Simulation summary

r2SCAN+rVV10 predicts that NaCmPo₂ (R-3m, #166) has a mean Bader basin volume (Na) of 10.4 Å³, a mean Bader basin volume (Cm) of 23.2 Å³ and a mean Bader basin volume (Po) of 52.0 Å³. r2SCAN+rVV10 predicts that NiBr₂F₈ (P-1, #2) has a mean Bader basin volume (Ni) of 9.1 Å³, a mean Bader basin volume (Br) of 16.7 Å³ and a mean Bader basin volume (F) of 14.7 Å³.